First-principles data

crystal & space group & functional & result \\
\hline
ordered Sc$_{0.6}$In$_{0.4}$N & Immm, orthorhombic & r2SCAN & frequency of the lowest Γ-point optical mode (negative values denote imaginary frequencies) 113.6 cm-1; average linear CTE at 300 K 8.571 ppm/K; Gruneisen gamma at 300 K 1.889; C$_P$(T = 300 K) 40.12 J/(mol K); absolute entropy at 298.15 K 38.16 J/(mol K) \\
Pd5AuBi4 & I4 & r2SCAN & energy above the convex hull 98 meV/atom; atomisation energy per atom 3.47 eV atom⁻¹; total density of states (TDOS) at E$_F$ 0.41 per eV per atom; γ$_{band}$ 9.7 mJ/(mol K²); calculated density 12.42 g/cc; formation energy E$_f$ calculated with spin–orbit coupling (SOC) -0.121 eV atom⁻¹ \\